Task: estimate the r2SCAN result for PtIrCa₄ (C2/c, no. 15).
Answer: electronic DOS at the Fermi energy 0.41 per eV per atom

Task: estimate the r2SCAN result for Al₃Au₄La₂ (Cmce, no. 64).
Answer: electronic DOS at the Fermi energy 0.48 per eV per atom

Q: What does r2SCAN give for Al₃Pd₅La₂ (Ibam, no. 72)?
A: The electronic DOS at the Fermi energy is 0.53 per eV per atom.

Q: What does r2SCAN give for In₃ScLa₄ (I4/mmm, no. 139)?
A: The electronic DOS at the Fermi energy is 0.91 per eV per atom.

Task: estimate the r2SCAN result for Ga₂ZnRh₂ (P4/mbm, no. 127).
Answer: electronic DOS at the Fermi energy 0.35 per eV per atom

Q: What does r2SCAN give for CoMnCrSi (F4̄3m, no. 216)?
A: The electronic DOS at the Fermi energy is 0.31 per eV per atom.

Task: estimate the r2SCAN result for LaCoP (I41md).
Answer: electronic DOS at the Fermi energy 0.23 per eV per atom

Task: estimate the r2SCAN result for Fe₂ZrSc (P4/mmm, no. 123).
Answer: electronic DOS at the Fermi energy 1.13 per eV per atom

Q: What does r2SCAN give for Au₃La₂Ge (Pmm2, no. 25)?
A: The electronic DOS at the Fermi energy is 0.53 per eV per atom.

Q: What does r2SCAN give for Ga₂AgRhSc₄ (R3̄m, no. 166)?
A: The electronic DOS at the Fermi energy is 0.55 per eV per atom.

Q: What does r2SCAN give for W₅P₄ (I4/m, no. 87)?
A: The electronic DOS at the Fermi energy is 0.31 per eV per atom.

Q: What does r2SCAN give for Co₂ZrHf₂ (P4/mbm, no. 127)?
A: The electronic DOS at the Fermi energy is 1.09 per eV per atom.